| compound | symmetry | method | result |
|---|---|---|---|
| GaIn3N4 | R-3m | DFT-PBEsol | unit-cell volume (hexagonal axes) 281.2 Å³; number of formula units Z 3 |
| Li3BiS4 | I4/mmm | PET-MAD-S 1.6 (machine-learned potential) | unit cell volume (16 atoms) 302.4 Å³ |
| Zr3Bi2Te | Cmcm | DFT-r2SCAN | unit cell volume 594.5 Å³; number of atoms in the cell 24 |
| C | Fd-3m | DFT-PBE | cell volume (8 atoms) 45.60 Å³ |